* Ti3TaAl2C2 (P3m1): OFR2 unit cell volume (Z = 1) 110.4 Å³
* InPaRu2 (Fm-3m): r2SCAN meta-GGA unit cell volume 294.2 Å³, number of atoms in the cell 16, volume per atom 18.39 Å³
* CaNO2Ta (Pmc2_1): rev-vdW-DF2 volume of the unit cell (Z = 4) 246.0 Å³, volume per atom 12.30 Å³
* Ti2Au2NiCuZn2 (P-4m2): DFT (PBEsol) cell volume 114.4 Å³, number of atoms in the cell 8, volume per atom 14.30 Å³
* B1 OZn: DFT (PBE) unit cell volume (Z = 4) 81.18 Å³
* YHfIrZn (F-43m): PBEsol+SOC volume of the unit cell (Z = 4) 298.6 Å³
* Br4KRb2Tl (P2/m): DFT-LDA unit-cell volume 278.8 Å³, number of atoms in the cell 8, volume per atom 34.85 Å³
* Nb3WSe8 (Pm): optB86b-vdW unit cell volume 256.9 Å³, number of atoms in the cell 12
* CN2Nb6 (P312): SevenNet-0 (machine-learned potential) unit cell volume (Z = 1) 126.0 Å³
* O8P2W (Pnma): r2SCAN+rVV10 unit cell volume (Z = 4) 560.6 Å³
* beta-ITe (C2/m): r2SCAN+rVV10 unit cell volume 619.7 Å³, number of atoms in the cell 16, volume per atom 38.73 Å³
* Cd3In (Pm-3m): MACE-MPA-0 (machine-learned potential) volume of the unit cell 96.53 Å³, number of formula units Z 1
* As2CsNa4Rb (Pmm2): SevenNet-0 (machine-learned potential) (remark: doubtful: it relaxed to a cell whose proportions differ from the given one's by over 8%) volume of the conventional unit cell 279.4 Å³, number of atoms in the cell 8
* Ag2SnY2 (P4/mbm): r2SCAN meta-GGA unit cell volume 237.3 Å³, number of atoms in the cell 10
* AgAl2LiS4 (I-4): r2SCANh unit cell volume 327.5 Å³, number of formula units Z 2
* CaMnO6W (P312): r2SCAN meta-GGA unit cell volume (9 atoms) 111.1 Å³
* B4Sb2AsP (P-42m): DFT (PBE) unit cell volume (8 atoms) 123.7 Å³, volume per atom 15.46 Å³
* AgLa (Pm-3m): DFT (PBEsol) volume of the conventional unit cell 52.85 Å³, number of formula units Z 1
* Li3MgRe2Pd18 (I4mm): r2SCAN meta-GGA cell volume V 701.6 Å³, number of atoms in the cell 48, volume per atom 14.62 Å³
* Ag5Al9Pd (R3): r2SCAN meta-GGA unit-cell volume (hexagonal axes) 777.7 Å³, number of formula units Z 3
* ZrIr (Pm-3m): PBE+D3 cell volume (2 atoms) 35.04 Å³
* Cr2Fe10Tb (Immm): DFT (PBE) unit cell volume (26 atoms) 328.6 Å³
* NiSi2Ta2 (C2/m): r2SCAN meta-GGA volume of the conventional unit cell 139.3 Å³, number of atoms in the cell 10, volume per atom 13.93 Å³
* InGa3Te2Se2 (P3m1): DFT-LDA conventional cell volume 221.0 Å³, number of atoms in the cell 8, volume per atom 27.62 Å³